DFT results

* Pt3Ge [I4/mcm], (101) surface: r2SCAN vacuum work function 5.32 eV
* Cs9Tl4O3 [I23], (211) surface, top layer Cs, then Cs and 2 Cs: r2SCAN vacuum work function 1.66 eV
* FeGa5 [I4/mcm], (110) surface, top layer a half-occupied layer of Ga, then Ga: r2SCAN vacuum work function 4.39 eV
* Pr3TiSb5 [P63/mcm], (0001) surface, top layer Pr3Sb3, then TiSb2: r²SCAN+rVV10 vacuum work function 3.70 eV
* Ta3W4 [I4/mmm], (001) surface: r2SCAN vacuum work function 4.16 eV
* beta-TiFeH [Pmma], (100) surface, top layer H, then TiFe: r2SCAN vacuum work function 4.56 eV
* CrFe3Al2 [Cmmm], (001) surface, top layer 3 Al, then 3 Fe: r2SCAN vacuum work function 3.68 eV
* Hf2Te, (100)-oriented slab, thickness ≈ 8 Å: r2SCAN vacuum work function 4.00 eV
* TbMn6Sn6 [P6/mmm], (0001) surface, top layer a half-occupied layer of Sn, then Sn: r2SCAN vacuum work function 4.66 eV
* Ni4Al [I4/m], (211) surface: r2SCAN vacuum work function 4.36 eV
* SrSb2 [P21/m], (010) surface, 10.8 Å thick layer: HSE06 vacuum work function 3.83 eV
* HfNiCuIn [F-43m], (111) surface, ending in half a plane of In over Cu: r2SCAN vacuum work function 4.58 eV